Computed values

We ran rSCAN on CGe2Si5 in No. 156 (applied [11-20]–[1-100] shear of +1.5%) and found that its calculated band gap is 0.00 eV.
Experimentally, BeO (P63mc) has a band gap of 10.5 eV. When B1 BeO is calculated with r2SCAN, the calculated band gap is 9.49 eV.
When F12K5OTiV in No. 8 is calculated with HSE06, the calculated band gap is 3.37 eV.
We ran HSE06 on BaMn2Am2O7 in I4/mmm and found that its calculated band gap is 0.00 eV.
We ran HSE06 on CoN3NpRb in No. 2 and found that its calculated band gap is 0.99 eV.
When ErHoSe4Tl2 in No. 10 is calculated with HSE06 (remark: 4f levels left out), the calculated band gap is 1.64 eV.
When Na2S3Si in No. 14 is calculated with r2SCAN, the calculated band gap is 4.01 eV.
When Mo2SeTe7W2 in No. 156 (uniaxial [1-100] strain of +2%, laterally clamped) is calculated with r2SCANh, the calculated band gap is 0.76 eV.
When Ag4InGaB2S8 in C2 is calculated with SCAN+rVV10, the calculated band gap is 1.67 eV.
We ran HSE12s on a slab model of the (001) surface of GeS2Sc3 (~11 Å thick ({110} of the parent cubic lattice)) and found that its calculated band gap is 0.00 eV.
When CaCd3O4 in No. 65 (+1% (001) biaxial strain) is calculated with B1WC, the calculated band gap is 1.35 eV.
When InMg2Nb2Ti in No. 8 (superlattice period 2 + 2) is calculated with v2-sregTM, the calculated band gap is 0.00 eV.
When Y4N2Br5Cl in Cm is calculated with HSE06, the calculated band gap is 2.95 eV.
We ran r2SCAN+SOC on Ge2Si2TiZr in No. 22 and found that its calculated band gap is 0.00 eV.
When CoGe2In3La3 in No. 189 is calculated with r2SCAN, the calculated band gap is 0.00 eV.
When C12H12Cl4Cu2N6 in No. 15 is calculated with HSE06, the calculated band gap is 2.87 eV.
When SZn (F-43m) is measured, the band gap is 3.7 eV (zinc blende). When sphalerite (SZn) is calculated with GW (G0W0 from HSE06), the calculated band gap is 4.04 eV.
We ran HSE06 on BaCaSe4Sr2 in No. 65 (+0.75% (010) biaxial strain) and found that its calculated band gap is 2.92 eV.
We ran r2SCANh on Lu15O16Se8Y in No. 8 and found that its calculated band gap is 3.10 eV.
When CdCrInS4 in No. 74 is calculated with HSE06, the calculated band gap is 2.40 eV.
We ran r2SCAN+D3(BJ) on AsBrSe in No. 186 and found that its calculated band gap is 1.26 eV.
We ran HSE06 on PSScZn in No. 156 and found that its calculated band gap is 1.33 eV.
We ran r2SCAN on AlMnNiPt in No. 119 and found that its calculated band gap is 0.00 eV.
We ran HSE06 on MnNiP6 in No. 12 and found that its calculated band gap is 0.00 eV.